First-principles data

According to r²SCAN+rVV10, YReNSeF2 (P-1) has a mean atomic volume of 17.2 Å^3/atom.
At the r²SCAN shifted to the HSE06 gap level, RaLa2CoS5 (I4/mcm) shows a computed absorption onset relative to the band gap of 0.18 eV, a direct absorption onset at α = 10 μm⁻¹ of 2.75 eV, a direct absorption coefficient at 589 nm of 0.00 per μm and an ideal PCE at 0.5 μm absorber thickness (direct transitions only) of 8.6 %.
According to HSE06, TiBrCl (Pmn21) has a computed monolayer energy gap of 2.66 eV.
At the LDA level, the (001) surface of Ir6CoGa5 (Immm) (6.4 Å thick film) (remark: doubtful) shows a density of states N(E) averaged over approximately E_F ± 0.2 eV of 1.012 states/eV per atom and a largest on-site spin moment of 0.587 μB.
At the r²SCAN level, BaAg2Au4 (I4/mmm) shows an average Bader volume per Ba atom of 22.9 Å3, an average Bader volume per Ag atom of 17.9 Å3 and an average Bader volume per Au atom of 22.5 Å3.
At the r²SCAN level, Ag2GeP2 (I-42d) shows a number of electrons in occupied 4d states per Ag atom of 9.8, a band center ε_4d − E_F of occupied Ag states of -4.86 eV, a number of electrons in occupied 4s states per Ge atom of 1.3, a band center ε_4s − E_F of occupied Ge states of -10.40 eV, a number of electrons in occupied 4p states per Ge atom of 2.5 and a number of electrons in occupied 3p states per P atom of 3.9.
At the r²SCAN+rVV10 with HSE06 band edges level, S_Ga in YGaS3 (Ama2) (Δμ at the growth limit of lowest defect ΔH_f) (remark: further charges may be stable) shows a formation energy (charge -3, Fermi level at VBM) of 7.93 eV.
According to r²SCAN, Ba2Zn2AsPO (Cm) (at T = 300 K) has a lattice thermal conductivity along the a axis of 2.5 W/m-K, a κ_ph ∥ b of 3.0 W/m-K and a lattice thermal conductivity κ_l in the c direction of 2.0 W/m-K.
At the HSE06 level, Zn2MnBr8 (C2/m) shows a magnitude of the largest Mn magnetic moment within atomic spheres of 3.84 μB and a magnitude of the largest Br magnetic moment within atomic spheres of 0.11 μB.
At the r²SCAN level, TaFe4Pt (F-43m) shows a magnitude of the spin contribution to the tantalum magnetic moment in the presence of SOC of 0.63 μB, a magnitude of the spin contribution to the iron magnetic moment in the presence of SOC of 2.57 μB, a magnitude of the spin contribution to the platinum magnetic moment in the presence of SOC of 0.26 μB and a total spin magnetic moment with spin-orbit coupling of 9.26 μB per formula unit.
According to PET-MAD-S 1.6 (machine-learned potential), MgAgCl3 (P-31m) has a c44 of 0.66 GPa and a Voigt-Reuss-Hill Poisson ratio ν_VRH of 0.373.
According to r²SCAN+U, double perovskite Ca2CrTaO6 has a vibrational Helmholtz energy A_vib at 50 K of 66 meV/atom, a vibrational Helmholtz energy A_vib at 100 K of 65 meV/atom, a vibrational Helmholtz energy A_vib at 200 K of 57 meV/atom, a vibrational Helmholtz energy A_vib at 298 K of 42 meV/atom, a vibrational Helmholtz energy A_vib at 600 K of -42 meV/atom and a vibrational Helmholtz energy A_vib at 1000 K of -208 meV/atom.
At the r²SCAN+rVV10 shifted to the HSE06 gap level, C15H11Cl2NO4 (P-1) shows a direct absorption onset at α = 1 μm⁻¹ of 3.19 eV, a computed absorption onset relative to the band gap of 0.38 eV, a direct absorption onset at α = 10 μm⁻¹ of 4.38 eV, a direct absorption coefficient at 589 nm of 0.00 per μm and an ideal PCE at 0.5 μm absorber thickness (direct transitions only) of 2.4 %.
According to dielectric-dependent PBE0, amorphous Hf0.9Si0.1O1.45N0.36 on SiGe (remark: a learned potential made the glass; this method failed its lab check) has a computed E_g (insulator) of 4.941 eV.
According to r²SCAN, strontium orthogermanate (Sr2GeO4) (I4/mmm) (+1% isotropic strain within the (001) plane) has a mean atomic volume of 13.2 Å^3/atom.
According to r²SCAN+U, a random alloy of GdTi0.125Al0.875O3 (Pnma) has a mean separation between nearest-neighbor titanium and oxygen atoms of 2.01 angstrom and a mean separation between nearest-neighbor aluminum and oxygen atoms of 1.91 angstrom.